Ni₂Ga in Pnma, #62 by DFT (r2SCAN) → unit cell volume 136.4 Å³, number of formula units Z 4
Na₂SnTeO₆ in R-3, #148 by DFT-PBEsol → unit cell volume (hexagonal axes, Z = 3) 351.7 Å³
RaZn₂As₂ in I4/mmm, #139 by r²SCAN+rVV10 → unit cell volume (Z = 2) 235.4 Å³
Ga3N2P in P3m1 by SevenNet-0 (machine-learned potential) → unit cell volume 88.74 Å³, number of formula units Z 1
CsRbLi2Hg2Te4 in Cmm2 by DFT (r2SCAN) → unit cell volume 723.3 Å³, number of formula units Z 2, volume per atom 36.17 Å³
GaAl₃P₃Sb in Pmm2, #25 by AM05 → unit cell volume 179.4 Å³, number of atoms in the cell 8
Rb₂ZnCrF₆ in P4/mmm, #123 by hybrid DFT (HSE06) → unit cell volume (Z = 1) 147.9 Å³, volume per atom 14.79 Å³
CoAl₆ in Fmmm, #69 by EAM (force field) → unit cell volume 442.0 Å³, number of formula units Z 4
CeRhGe in Pnma by DFT (r2SCAN) → unit cell volume 234.0 Å³, number of formula units Z 4
Ti₆Ga₂S in Fm-3m, #225 by hybrid DFT (HSE06) → unit cell volume 597.1 Å³, number of formula units Z 4
moschelite (HgI) in I4/mmm by r²SCAN+D3(BJ) → unit cell volume 287.1 Å³, number of atoms in the cell 8
HfNi₅ in F-43m, #216 by DFT (r2SCAN) → unit cell volume (24 atoms) 289.9 Å³